According to DFT-r2SCAN, LaPtAu [C2/m, monoclinic] has a ħω_p (intraband, unscreened) of 3.87 eV, a lowest principal unscreened plasma frequency of 3.25 eV, a lowest-energy plasmon of 10.88 eV, a fraction of incident sunlight absorbed by an opaque specimen of 48 %, a visible light transmittance of a 10 nm film of 30 % and a hyperbolic bandwidth of 0.00 eV.

According to DFT-r2SCAN, Nb7Rh [R-3m] has a ħω_p (intraband, unscreened) of 5.84 eV, a lowest-energy plasmon of 10.78 eV, a −ε1/ε2 at 633 nm of 0.39, a fraction of incident sunlight absorbed by an opaque specimen of 30 %, a visible light transmittance of a 10 nm film of 16 % and a hyperbolic bandwidth of 0.00 eV.

According to DFT-r2SCAN, YAuGa2 [Cmcm, orthorhombic] has a ħω_p (intraband, unscreened) of 4.12 eV, a lowest principal unscreened plasma frequency of 3.87 eV, a lowest-energy plasmon of 13.95 eV, a fraction of incident sunlight absorbed by an opaque specimen of 43 %, a visible light transmittance of a 10 nm film of 18 % and a hyperbolic bandwidth of 0.00 eV.

At the DFT-r2SCAN level, Fe2CoSi [Immm, orthorhombic] shows a ħω_p (intraband, unscreened) of 5.61 eV, a lowest principal unscreened plasma frequency of 5.35 eV, a lowest-energy plasmon of 20.42 eV, a fraction of incident sunlight absorbed by an opaque specimen of 41 %, a visible light transmittance of a 10 nm film of 26 % and a hyperbolic bandwidth of 0.00 eV.

At the DFT-r2SCAN level, Ti3TaC2As2 [P3m1, trigonal] shows a ħω_p (intraband, unscreened) of 3.20 eV, a lowest principal unscreened plasma frequency of 3.01 eV, a lowest-energy plasmon of 21.08 eV, a fraction of incident sunlight absorbed by an opaque specimen of 47 %, a visible light transmittance of a 10 nm film of 27 % and a hyperbolic bandwidth of 0.00 eV.

According to DFT-r2SCAN, SrNi3Si2 [P6_3/mmc, hexagonal] has a ħω_p (intraband, unscreened) of 5.21 eV, a lowest principal unscreened plasma frequency of 0.76 eV, a lowest-energy plasmon of 15.42 eV, a −ε1/ε2 at 633 nm of 0.28, a fraction of incident sunlight absorbed by an opaque specimen of 40 % and a visible light transmittance of a 10 nm film of 43 %.

According to DFT-r2SCAN, Ca4AgZn3 [R-3m, rhombohedral] has a ħω_p (intraband, unscreened) of 5.19 eV, a lowest-energy plasmon of 7.24 eV, a −ε1/ε2 at 633 nm of 0.72, a fraction of incident sunlight absorbed by an opaque specimen of 28 %, a visible light transmittance of a 10 nm film of 48 % and a hyperbolic bandwidth of 0.00 eV.

According to r2SCAN+rVV10, Sn4AsTe3 [P4/mmm, tetragonal] has a ħω_p (intraband, unscreened) of 3.92 eV, a lowest principal unscreened plasma frequency of 2.59 eV, a lowest-energy plasmon of 15.06 eV, a −ε1/ε2 at 633 nm of 0.58, a fraction of incident sunlight absorbed by an opaque specimen of 31 % and a visible light transmittance of a 10 nm film of 12 %.

According to DFT-r2SCAN, AuIn2 [Fm-3m, cubic] has a ħω_p (intraband, unscreened) of 7.55 eV, a lowest-energy plasmon of 10.09 eV, a −ε1/ε2 at 633 nm of 0.08, a fraction of incident sunlight absorbed by an opaque specimen of 24 %, a visible light transmittance of a 10 nm film of 11 % and an average interband ε₂ between 800 and 2500 nm of 30.

At the DFT-r2SCAN level, Ca2In3 [Fdd2, orthorhombic] shows a ħω_p (intraband, unscreened) of 3.18 eV, a lowest principal unscreened plasma frequency of 2.81 eV, a lowest-energy plasmon of 11.13 eV, a −ε1/ε2 at 633 nm of 0.67, a fraction of incident sunlight absorbed by an opaque specimen of 35 % and a visible light transmittance of a 10 nm film of 27 %.

At the DFT-r2SCAN level, NbPt9Cu2 [P4/mmm, tetragonal] shows a ħω_p (intraband, unscreened) of 4.31 eV, a lowest principal unscreened plasma frequency of 3.73 eV, a −ε1/ε2 at 633 nm of 0.34, a fraction of incident sunlight absorbed by an opaque specimen of 31 %, a visible light transmittance of a 10 nm film of 13 % and a hyperbolic bandwidth of 0.00 eV.

According to DFT-r2SCAN, SrYAu2Ga2 [P-3m1, trigonal] has a ħω_p (intraband, unscreened) of 4.15 eV, a lowest principal unscreened plasma frequency of 3.31 eV, a lowest-energy plasmon of 12.28 eV, a −ε1/ε2 at 633 nm of 0.35, a fraction of incident sunlight absorbed by an opaque specimen of 47 % and a visible light transmittance of a 10 nm film of 35 %.